Calculated properties

intermetallic ZrPt4Al3 (space group R-3m) / r2SCAN meta-GGA / E above hull: 87 meV/atom / E_coh: 5.99 eV/atom / N(EF): 0.30 per eV per atom / unrenormalised electronic heat capacity coefficient: 5.76 mJ/(mol K²) / mass density: 12.52 g/cm^3 / E_form (SOC): -1.063 eV/atom
intermetallic Pd4Cu3Zn (space group I4/mmm) / r2SCAN meta-GGA / E above hull: 0.0 meV/atom / E_coh: 3.98 eV/atom / N(EF): 0.23 per eV per atom / unrenormalised electronic heat capacity coefficient: 4.32 mJ/(mol K²) / mass density: 10.59 g/cm^3; vs experiment: Pd4Cu3Zn (bortnikovite, tetragonal, P4/mmm): density = 11.16 g/cm³ (calculated from X-ray cell, natural mineral)
potassium cerium tin telluride (K2CeSnTe4) (space group P2/m) / r²SCAN+rVV10 / E above hull: 50 meV/atom / E_coh: 3.59 eV/atom / N(EF): 1.12 per eV per atom / unrenormalised electronic heat capacity coefficient: 21.12 mJ/(mol K²) / mass density: 4.85 g/cm^3 / E_form (SOC): -1.125 eV/atom
indium nitride (InN) (space group F-43m) / DFT (PBEsol) / direction-averaged CLTE at room temperature: 3.877 ppm/°C / thermodynamic Grüneisen parameter γth at room temperature: 0.749 / heat capacity Cp at room temperature: 39.32 J/(mol K) / entropy at 298.15 K: 45.86 J/(mol K); vs experiment: InN (P63mc): standard entropy = 10.4 cal/(mol K) (298.15 K); InN (wurtzite, P63mc): linear thermal expansion coefficient = 3.8 10⁻⁶/K (298 K), heat capacity = 41.74 J/(mol K) (300 K, calorimetry)
Ba7SbS5 (space group Cmcm) / r²SCAN+rVV10 / E above hull: 27 meV/atom / E_coh: 4.71 eV/atom / N(EF): 0.18 per eV per atom / unrenormalised electronic heat capacity coefficient: 5.7 mJ/(mol K²) / mass density: 4.47 g/cm^3 / E_form (SOC): -2.116 eV/atom
lutetium copper oxide (LuCu2O4) (space group I41/a) / PBEsol+DMFT / electronic specific-heat coefficient γ: 21.280 mJ/(mol K²)
yttrium nickel carbide (Y4Ni3C5) (space group C2/m) / r2SCAN meta-GGA / E above hull: 48 meV/atom / E_coh: 6.13 eV/atom / N(EF): 0.44 per eV per atom / unrenormalised electronic heat capacity coefficient: 12.5 mJ/(mol K²) / mass density: 5.61 g/cm^3
lithium cerium manganese sulfide (LiCe2MnS5) (space group Cmc21) / r2SCAN meta-GGA / E above hull: 2 meV/atom / E_coh: 4.93 eV/atom / N(EF): 0.38 per eV per atom / unrenormalised electronic heat capacity coefficient: 8.19 mJ/(mol K²) / mass density: 4.58 g/cm^3
intermetallic CaIrInSn (space group C2/m) / r2SCAN meta-GGA / E above hull: 0.0 meV/atom / E_coh: 4.32 eV/atom / N(EF): 0.41 per eV per atom / unrenormalised electronic heat capacity coefficient: 3.84 mJ/(mol K²) / mass density: 8.64 g/cm^3 / E_form (SOC): -0.596 eV/atom
intermetallic Pd2Cu7 (space group P-31m) / r2SCAN meta-GGA / E above hull: 47 meV/atom / E_coh: 3.98 eV/atom / N(EF): 0.32 per eV per atom / unrenormalised electronic heat capacity coefficient: 6.75 mJ/(mol K²) / mass density: 9.82 g/cm^3
intermetallic NbPd3In2 (space group P4/mmm) / r2SCAN meta-GGA / E above hull: 75 meV/atom / E_coh: 4.35 eV/atom / N(EF): 0.56 per eV per atom / unrenormalised electronic heat capacity coefficient: 7.92 mJ/(mol K²) / mass density: 10.46 g/cm^3
amorphous W40Ni30P20B10 / r2SCAN meta-GGA (remark: a learned potential made the glass) / N(EF): 0.52 per eV per atom / γ_band: 1.4 ×10⁻⁴ k_B/K per atom
lutetium copper oxide (LuCuO2) (space group R-3m) / r²SCAN, harmonic, at constant volume / harmonic heat capacity CV at 298 K (r2SCAN): 81.2 J/(mol K)
rock-salt VN (space group Fm-3m), at 12 GPa / PBEsol+DMFT / electronic specific-heat coefficient γ: 5.418 mJ/(mol K²); vs experiment: VN (B1, Fm-3m) at ambient pressure: Sommerfeld coefficient = 8.6 mJ/(mol K²) (low-temperature specific heat)
Fe–Sn metallic glass (50 at.% Fe and 50 at.% Sn) / r2SCAN meta-GGA (remark: a learned potential made the glass; the alloy has partly unmixed) / vibrational contribution to the entropy at room temperature: 4.80 k_B per atom / phonon zero-point energy: 25.9 meV/atom
intermetallic Ti3Ru2Rh (space group P4/mmm) / PBEsol+DMFT / electronic specific-heat coefficient γ: 9.390 mJ/(mol K²)